Crystal	Symmetry	Case	Method	DOS within ~0.2 eV of EF [states/eV per atom]
LaRhAs	I4₁md, no. 109	ε_biax = -1.5% in the (001) plane	rVV10	0.549